DFT results

Calculations on HfTiRh2 (P4/mmm) with r2SCAN meta-GGA yield a shear modulus of elasticity of 53 GPa and an elastic modulus (E) of 146 GPa.
Calculations on K2NiF6 (Fm-3m) with r²SCAN+U yield a shear modulus of elasticity of 13.0 GPa, an elastic modulus (E) of 33.4 GPa, a Poisson ratio (ν) of 0.28, a crystal density of 3.21 g/cm^3, a bulk modulus of elasticity of 25.3 GPa and an elastic anisotropy index Aᵁ of 0.02.
Calculations on BiScS3 (R3c) with r2SCAN meta-GGA yield a shear modulus of elasticity of 26.3 GPa, an elastic modulus (E) of 69.3 GPa, a Poisson ratio (ν) of 0.32, a crystal density of 4.84 g/cm^3, a bulk modulus of elasticity of 62.4 GPa and an elastic anisotropy index Aᵁ of 0.16.
Calculations on brannerite-type CdV2O6 (C2/m) with r²SCAN+D4 yield a shear modulus of elasticity of 48 GPa and an elastic modulus (E) of 124 GPa.
Calculations on Na2Lu2B2TeO10 (P2_1/c) with r2SCAN meta-GGA yield a shear modulus of elasticity of 52 GPa and an elastic modulus (E) of 136 GPa.
Calculations on La4PdSi3 (Pmm2) with r2SCAN meta-GGA yield a shear modulus of elasticity of 25.6 GPa, an elastic modulus (E) of 67.7 GPa, a Poisson ratio (ν) of 0.32, a crystal density of 5.92 g/cm^3, a bulk modulus of elasticity of 63.6 GPa and an elastic anisotropy index Aᵁ of 0.86.
With r2SCAN meta-GGA, we obtain for ZnGa3Al2As6 (P-4m2) a shear modulus of elasticity of 36 GPa and an elastic modulus (E) of 92 GPa.
Calculations on LiMgMn2GeAs (P4mm) with DFT (PBEsol) yield a shear modulus of elasticity of 50 GPa and an elastic modulus (E) of 124 GPa.